| Formula | Symmetry | System | Method | Remark | Result |
|---|---|---|---|---|---|
| CaLa2VO6 | R-3 | - | MS-PBEl | doubtful: it includes the strain energy of another functional's geometry | energy of formation -3.0 eV per atom |
| CuAl5Se8 | F-43m | - | DFT (r2SCAN) | - | electrons per atom (filled shells, Cu 3d) 9.8; band centre from the valence band top (filled shells, Cu 3d) -1.36 eV; electrons per atom (filled shells, Al 3p) 1.7; electrons per atom (filled shells, Se 4p) 4.6; band centre from the valence band top (filled shells, Se 4p) -3.20 eV |
| YGe2 | Cmmm | - | DFT (r2SCAN) | - | volume 21 Å³ per atom |
| Al0.1875Ga0.8125As0.0625P0.9375/Al0.4375Ga0.5625As0.5P0.5 heterojunction grown on Al0.3125Ga0.6875P(001) | - | - | HSE06 + SOC | - | electron barrier from the first layer into the second -0.137 eV; hole barrier from the first layer into the second -0.189 eV; calculated first layer's gap 2.189 eV; calculated second layer's gap 1.862 eV |
| H6O2ICl | R3m | -2% biaxial strain parallel to (0001) | r2SCAN+D3(BJ) | - | calculated band gap 5.1 eV |
| Ho4Ni11In20 | C2/m | - | DFT (r2SCAN) | - | states at the Fermi level per eV per atom of its element (Ho 5d) 0.50; states at the Fermi level per eV per atom of its element (Ni 3d) 0.49; states at the Fermi level per eV per atom of its element (In 5s) 0.037; states at the Fermi level per eV per atom of its element (In 5p) 0.22 |
| half-Heusler NbCoSn | - | - | HSE06 + SOC | - | undoped conductivity over relaxation time (900 K) 0.0045 ×10¹⁸ per Ω m s |
| PrBiHf2O7 | Cc | - | DFT (r2SCAN) | - | energy of formation -3.2 eV per atom |